Calculations on cubic YbAl₃ [Pm-3m] with DFT (r2SCAN) yield a field gradient Vzz (Yb) of 0.00 ×10²¹ V/m², a field gradient Vzz (Al) of 1.70 ×10²¹ V/m², a field gradient's asymmetry (Al) of 0.00, a quadrupole coupling size (Al) of 6.01 MHz and a highest NQR line (Al) of 1.80 MHz.

With r2SCAN+U, we obtain for clinopyroxene CaNiGe₂O₆ (temp. 600 K) a cubic forces at classical thermal displacements percent of harmonic of 22, a four phonon percent of heat carrying phonons scattering of 12 and a tunnelling percent of conductivity of 23.

Calculations on rhombohedral ErAu₃Al₇ [R-3c] with DFT (r2SCAN) (remark: metallic, and in good metals electrons carry most of the heat) yield a bulk over shear modulus of 1.67, a longitudinal sound speed of 5.07 km/s, a transverse sound speed of 2.92 km/s, a mean sound speed of 3.25 km/s, a Debye temperature of 371 K and a minimum lattice thermal conductivity of 0.89 W/(m K).

Calculations on tetragonal InMo₄O₆ [P4/mbm] with DFT (r2SCAN) yield a nearest neighbours (Mo–O) of 2.04 Å and a nearest neighbours (In–O) of 2.40 Å.

Calculations on Dy6IrO12 [R-3] with DFT (r2SCAN) yield an electron effective mass of 23.00 electron masses.

With DFT (r2SCAN), we obtain for triclinic KHgPd₂F₈ [P-1] a magnetic moment of 0.08 μB per atom.

With DFT (r2SCAN), we obtain for orthorhombic RhGaAl₂ [Cmcm] an electrons per atom (filled shells, Rh 4d) of 8.5, a band centre from the Fermi level (filled shells, Rh 4d) of -3.28 eV, an electrons per atom (filled shells, Ga 4s) of 1.1, a band centre from the Fermi level (filled shells, Ga 4s) of -6.43 eV, an electrons per atom (filled shells, Ga 4p) of 2.0 and a band centre from the Fermi level (filled shells, Ga 4p) of -4.35 eV.

With r2SCAN+rVV10, we obtain for monoclinic TiNbSe₄ [P2/m] a wavelength (dip in reflectance) of 490 nm and a reflectance (dip in reflectance) of 23 %.

With r2SCAN+D3(BJ), we obtain for rhombohedral ordered In₀.₇₅Ga₀.₂₅Se₀.₇₅S₀.₂₅ [R3m] (+1.5% [1-100]/[0001] shear strain) an energy relative to the unstrained cell of 0.166 meV/atom and a shear stress of 0.124 GPa.

Calculations on tetragonal GeTe₂ [I-42d] with r2SCAN+rVV10 yield a bulk modulus of 16 GPa.

With vdW-DF2, we obtain for a selenium dopant on an oxygen site in hexagonal HgO (1 out of 12) a computed widest gap near the Fermi level of 0.846 eV and a computed gap between filled and empty levels of 0.846 eV. In the lab, undoped HgO (Pnma) shows a band gap of 2.2 eV.

With r2SCAN+rVV10 with HSE06 band edges, we obtain for the YAg(110) [Pm-3m]/ScAlO₃(001) [Pnma] interface (remark: this method failed a lab check: a barrier's change between two metals on one substrate) an electron barrier of 2.09 eV and a hole barrier of 4.44 eV.

With hybrid DFT (HSE06), we obtain for a native oxygen interstitial in perovskite LaTmO₃ (remark: 4f levels left out) a transition level above valence band (+2/+1) of 0.08 eV, a transition level below conduction band (+2/+1) of 6.37 eV, a transition level above valence band (+1/0) of 0.37 eV, a transition level below conduction band (+1/0) of 6.08 eV, a transition level above valence band (0/-2) of 2.24 eV and a transition level below conduction band (0/-2) of 4.21 eV.

Calculations on trigonal NaLiNpF₆ [P-31c] with DFT (r2SCAN) yield a magnetic moment of 0.00 μB per atom.

With DFT (PBEsol), we obtain for trigonal ordered Rb₀.₅K₀.₅ZnP [P-3m1] a lowest optical phonon at the zone centre (negative if imaginary) of 57.52 cm⁻¹.

With r2SCAN+rVV10, we obtain for orthorhombic Rb₅OBrCl₂ [Immm] an electron effective mass of 0.44 electron masses.

With hybrid DFT (HSE06), we obtain for RbK2TaTe4 [I-42m] a computed band gap of 1.86 eV.

Calculations on the monoclinic K₂OsBr₆ (110) surface [C2/m] (11.7 Å thick film) with mBEEF yield a computed band gap of 0.27 eV.

With r2SCAN+rVV10, we obtain for the monoclinic BiSe₂ (20-3) surface [C2/m] (outermost layer Se, subsurface Se and Se) a computed gap at face of 0.00 eV.

With r2SCAN with spin–orbit coupling, we obtain for Ca2ZnSb2 [Cmc21] (remark: The undoped crystal's own electrons and holes change the coefficient by 10 μV/K or more up to 10¹⁸ per cm³ at 600 K and up to 10¹⁹ at 900 K, and the second set's often at heavier doping and lower temperature too. Those values, of which some even have their sign reversed, hang on the gap, and on giving electrons and holes the same relaxation time. r2SCAN usually makes a gap too narrow. HSE06 gives these bands a gap of 0.49 eV) a undoped Seebeck coefficient (600 K) of -43 μV/K and a undoped Seebeck coefficient (900 K) of -43 μV/K.

With r2SCAN+rVV10 with HSE06 band edges, we obtain for the Au(001)/LiTaO₃(10−10) interface an electron barrier of 2.14 eV.

Calculations on orthorhombic ScIr₆Al₅ [Immm] with DFT (r2SCAN) yield a nearest neighbours (Ir–Al) of 2.59 Å and a nearest neighbours (Sc–Ir) of 2.66 Å.

With DFT (r2SCAN), we obtain for ScSe [P63/mmc] a formation energy of -1.81 eV per atom.

With r2SCAN+rVV10, we obtain for orthorhombic NiSiSe [Pca2₁] a formation energy of -0.35 eV per atom.

Calculations on orthorhombic Ba₂InSnS₅ [Cmc2₁] with r2SCAN+rVV10 yield a shear modulus of 21.4 GPa, a Young's modulus of 55.1 GPa, a Poisson ratio of 0.29, a density of 4.66 g/cm³, a hydrostatic bulk modulus of 41.0 GPa and a universal anisotropy index of 0.47.

With DFT (r2SCAN), we obtain for orthorhombic CaInGa₃ [Pmn2₁] a quadrupole coupling size (In) of 116 MHz and a highest NQR line (In) of 18.4 MHz.

With hybrid DFT (HSE06), we obtain for amorphous 37.9La₂O₃–48.3SiO₂–13.8TiO₂ (mol%) (remark: a learned potential made the glass) a computed gap with tail states of 5.090 eV.

With r2SCAN+rVV10, we obtain for hexagonal NaBaP [P-62m] a bulk modulus of 37 GPa.

Calculations on BaCa2LaCu [P4/mmm] with DFT (r2SCAN) yield a computed band gap of 0.00 eV.

With r2SCAN+rVV10, we obtain for orthorhombic Ba₂InTiS₅ [Cmc2₁] (temp. 300 K) a frequency below which heat is carried in 100 nm grains (50%) of 47 cm-1 and a frequency below which heat is carried in 100 nm grains (90%) of 164 cm-1.

With DFT (r2SCAN), we obtain for U3VSb5 [P63/mcm] a site moments (U) of 2.48 μB and a site moments (V) of 2.24 μB.

With DFT (PBEsol), we obtain for Co3Be3SiB2 [P-62m] a volume of 8.6 Å³ per atom.